DFT results

* LiPdAl$_{2}$ (No. 225): HISS unit cell volume (16 atoms) 221.5 Å³
* ZrTiVS$_{6}$ (No. 156): rVV10 unit cell volume 181.8 Å³, number of atoms in the cell 9, volume per atom 20.20 Å³
* Sr$_{2}$Cu$_{2}$ZrSe$_{5}$ (No. 12): MACE-MPA-0 (machine-learned potential) unit cell volume (Z = 2) 477.5 Å³
* Cd$_{5}$ZnO$_{6}$ (No. 12): DFT (PBE) unit cell volume 310.9 Å³, number of atoms in the cell 24
* LiY$_{3}$S$_{3}$Te$_{2}$ (No. 189): SCAN unit cell volume 346.5 Å³, number of formula units Z 1
* WC-type RuB: PET-MAD-S 1.6 (machine-learned potential) unit cell volume 20.00 Å³, number of formula units Z 1
* Na$_{2}$HgSe$_{2}$ (No. 139): DFT-LDA unit cell volume 273.4 Å³, number of atoms in the cell 10, volume per atom 27.34 Å³
* eta-Cu$_{2}$In (No. 194): MACE-MPA-0 (machine-learned potential) unit cell volume 93.29 Å³, number of atoms in the cell 6, volume per atom 15.55 Å³
* MnCo$_{3}$Fe$_{6}$Ni$_{6}$ (No. 107): r2SCAN meta-GGA unit cell volume (32 atoms) 362.2 Å³
* GaAl$_{2}$Sb$_{2}$As (No. 44): r2SCAN meta-GGA unit cell volume (Z = 2) 324.5 Å³
* AuInGa$_{4}$ (No. 12): r2SCAN meta-GGA unit cell volume 466.3 Å³, number of atoms in the cell 24
* LaGaO$_{3}$ (No. 74): HSEsol unit cell volume (Z = 4) 228.9 Å³, volume per atom 11.45 Å³